Calculations on FeSrTeO₆ (space group C2, #5) with r2SCAN (remark: with a line 84% as strong at 243 cm⁻¹) yield a frequency ω of the phonon with the highest infrared intensity of 515 1/cm.